| crystal | space group | system | functional | remark | result |
|---|---|---|---|---|---|
| LiNbO3-type magnesium titanate | R3c | vacancy on the titanium sublattice (VTi) | r2SCAN with HSE06 band edges | further charges may be stable | (0/3-) CTL above the VBM 2.11 eV; (0/3-) CTL below the CBM 3.00 eV; (3-/4-) CTL above the VBM 2.18 eV; (3-/4-) CTL below the CBM 2.93 eV |
| GeAsSe | Pnna | As vacancy | HSE | - | (-/2-) CTL above the VBM 2.16 eV; (-/2-) CTL below the CBM 0.15 eV; (2-/3-) CTL above the VBM 2.25 eV; (2-/3-) CTL below the CBM 0.06 eV |
| Bi3SbO7 | P-1 | substitutional tin impurity at the bismuth site (SnBi), on the 2i (0.26, 0.54, 0.37) site | HSE | - | (+/-) CTL above the VBM 1.58 eV; (+/-) CTL below the CBM 1.95 eV |
| chalcopyrite copper aluminum disulfide | - | substitutional magnesium impurity at the aluminum site (MgAl) | r2SCAN with HSE06 band edges | - | (0/-) CTL above the VBM 0.12 eV; (0/-) CTL below the CBM 3.03 eV |
| wurtzite magnesium telluride | - | substitutional iodine impurity at the tellurium site (ITe) | r2SCAN+rVV10 with HSE06 band edges | further charges may be stable | (+/-) CTL above the VBM 3.25 eV; (+/-) CTL below the CBM 0.12 eV |
| NbTaLi2O6 | R3 | lithium-on-tantalum antisite defect (LiTa) | r2SCAN with HSE06 band edges | further charges may be stable | (+/0) CTL above the VBM 1.74 eV; (+/0) CTL below the CBM 3.37 eV; (0/4-) CTL above the VBM 1.99 eV; (0/4-) CTL below the CBM 3.11 eV |
| ordered Mg0.2Zn0.8Se | P3m1 | vacancy on the zinc sublattice (VZn), 1b position, fractional coordinates 1/3, 2/3, 0.7 | HSE | further charges may be stable | (2+/0) CTL above the VBM 0.52 eV; (2+/0) CTL below the CBM 1.99 eV; (0/-) CTL above the VBM 0.60 eV; (0/-) CTL below the CBM 1.91 eV; (-/2-) CTL above the VBM 0.90 eV; (-/2-) CTL below the CBM 1.61 eV |
| Ba3Lu4O9 | R3 | F on O's site, site 9b at 0.0 0.54 0.58 | r2SCAN with HSE06 band edges | further charges may be stable | (+/0) CTL above the VBM 4.56 eV |
| SnZrS3 | Pnma | substitutional aluminum impurity at the zirconium site (AlZr) | r2SCAN+rVV10 with HSE06 band edges | - | (0/-) CTL above the VBM 0.02 eV; (0/-) CTL below the CBM 1.51 eV |
| luzonite-type In0.25Ga0.75P | - | vacancy on the phosphorus sublattice (VP) | HSE | further charges may be stable | (3+/+) CTL above the VBM 0.13 eV; (3+/+) CTL below the CBM 1.92 eV; (+/0) CTL above the VBM 1.14 eV; (+/0) CTL below the CBM 0.90 eV; (0/-) CTL above the VBM 1.25 eV; (0/-) CTL below the CBM 0.79 eV |
| Ti2La2SiO9 | C2/m | substitutional magnesium impurity at the lanthanum site (MgLa), on the 4i (0.11, 0, 0.69) site | r2SCAN with HSE06 band edges | further charges may be stable | (0/-) CTL above the VBM 1.18 eV; (0/-) CTL below the CBM 3.08 eV |
| triclinic samarium borate | - | substitutional zirconium impurity at the samarium site (ZrSm), on the 2i (0.44, 0.22, 0.81) site | r2SCAN with HSE06 band edges | 4f levels left out | (+/0) CTL above the VBM 4.99 eV; (+/0) CTL below the CBM 1.98 eV; (2-/3-) CTL above the VBM 6.02 eV; (2-/3-) CTL below the CBM 0.94 eV |
| AgSnO(AsO4) | C2/c | Si on As's site | r2SCAN with HSE06 band edges | further charges may be stable | (0/-) CTL above the VBM 1.13 eV; (0/-) CTL below the CBM 1.16 eV |
| DyBa2SbO6 | Fm-3m | vacancy on the antimony sublattice (VSb) | HSE | 4f levels left out | (3+/2+) CTL above the VBM 1.17 eV; (3+/2+) CTL below the CBM 4.47 eV; (-/5-) CTL above the VBM 2.38 eV; (-/5-) CTL below the CBM 3.25 eV |
| zinc thiogallate (ZnGa2S4) | P-42m | substitutional lithium impurity at the zinc site (LiZn) | r2SCAN with HSE06 band edges | further charges may be stable | (0/-) CTL above the VBM 0.78 eV; (0/-) CTL below the CBM 2.40 eV |
| calcium acid pyrophosphate (CaH2P2O7) | C2/c | substitutional carbon impurity at the oxygen site (CO), 4e site (0, 0.53, 0.25) | r2SCAN with HSE06 band edges | further charges may be stable | (-/2-) CTL above the VBM 5.05 eV; (-/2-) CTL below the CBM 2.65 eV |